α-vanadium pentoxide in Pmmn by MACE-MPA-0+D3(BJ) (machine-learned potential) -> cell volume (14 atoms) 183.2 Å³
orthorhombic CuInSnSe₄ in Imma by PET-OMat-S (machine-learned potential) -> conventional cell volume 698.7 Å³, number of atoms in the cell 28
tetragonal Ba₈HfTi₇O₂₄ in I4mm by r2SCAN -> unit cell volume 1051 Å³, number of atoms in the cell 80, volume per atom 13.14 Å³
monoclinic InGaSbP in Cm by HISS -> unit cell volume 635.3 Å³, number of atoms in the cell 24, volume per atom 26.47 Å³
Au3Ag2Zn in Cmmm by r2SCAN -> conventional cell volume 404.9 Å³, number of atoms in the cell 24
HgZn2Se3 in Cc by r2SCAN+rVV10 -> unit-cell volume 584.9 Å³, number of atoms in the cell 24
wurtzite AlN in P63mc by PBEsol -> volume of the unit cell 41.84 Å³, number of formula units Z 2
NbTa in Pm-3m by PBE -> cell volume 36.45 Å³, number of formula units Z 1
rhombohedral La₂CoNiSe₆ in R3̄ by HISS+SOC -> volume of the conventional unit cell (hexagonal axes, Z = 3) 649.7 Å³
tetragonal BaRuSb in P4/nmm by MACE-MPA-0 (machine-learned potential) -> unit cell volume (Z = 2) 171.1 Å³
aluminum antimonide by PBEsol -> volume of the conventional unit cell 234.7 Å³, number of atoms in the cell 8, volume per atom 29.34 Å³
monoclinic Rb₂Pa₂USe₆ in C2/m by r2SCAN+rVV10 -> unit cell volume 747.8 Å³, number of atoms in the cell 22
monoclinic P₃N₃Br₆Cl₂ in Cm by r2SCAN+D4 -> unit cell volume (Z = 2) 779.0 Å³
tetragonal VNi₆In in P4/mmm by r2SCAN -> cell volume V (8 atoms) 93.81 Å³
Li2PrGaS4 in I-42m by r2SCAN -> cell volume 315.8 Å³, number of atoms in the cell 16
trigonal PbSiGe₂ in P3m1 by PBE -> unit cell volume 220.1 Å³, number of formula units Z 2, volume per atom 27.51 Å³